DFT results

* TbNi4Au [F-43m]: DFT (r2SCAN) mean Bader basin volume (Tb) 14.2 Å³, mean Bader basin volume (Ni) 12.3 Å³, mean Bader basin volume (Au) 19.7 Å³
* Rb6I5 [C2/m]: r²SCAN+rVV10 (remark: without LO-TO splitting) highest zone-center phonon frequency 87 cm-1
* BaTiF6 [R-3m]: r²SCAN+SOC formation energy -3.98 eV/atom
* C12H2F8N2 [P21/c]: r²SCAN+rVV10 electrons per atom (filled shells, C 2p) 2.4, band centre from the valence band top (filled shells, C 2p) -5.80 eV, electrons per atom (filled shells, H 1s) 0.6, band centre from the valence band top (filled shells, H 1s) -6.38 eV, electrons per atom (filled shells, N 2p) 3.2, band centre from the valence band top (filled shells, N 2p) -4.31 eV
* OsSeS [Pmn2_1]: hybrid DFT (HSE06) calculated least direct gap 1.12 eV, calculated band gap with spin-orbit coupling 0.66 eV
* SnVF4 [C2/c]: r²SCAN+U (remark: has imaginary modes) most imaginary phonon frequency -68 cm-1, highest phonon frequency 487 cm-1, highest longitudinal phonon frequency at gamma 487 cm-1
* Tl2SrTa2O7 [C2/m]: r²SCAN+rVV10 hole mass (at 2° from the normal to the bc plane) 0.97 m_e, hole mass (along b) 1.1 m_e, hole mass (at 2° from c) 2.1 m_e
* 9R-BaMnO3 [R-3m], (01-12) surface, ending in half a plane of O over Ba, from the bulk band edges: r²SCAN+U surface ionization energy 4.99 eV
* orthorhombic ScAlO3(110) contacted by face-centered cubic Pd(111), lattice match 3: r²SCAN+rVV10 with HSE06 band edges (remark: this method failed a lab check: a barrier's change between two metals on one substrate) electron barrier 2.93 eV, hole barrier 3.60 eV
* amorphous Si17.8Bi13.9Hf3.9O64.3: r²SCAN+rVV10 (remark: a learned potential made the glass) density 5.85 g/cm³
* CuZnAuSiTe4 [I-4], temperature: 300, bands: hse06, carriers: electrons, doping: 19: r²SCAN's bands fitted to HSE06's (with spin-orbit coupling) band gap of the bands used, in HSE06 with spin-orbit coupling 0.83 eV
* CdHgSe2 [P3m1], 2 + 2 superlattice: Stillinger-Weber (force field) volume 27.9 Å³/atom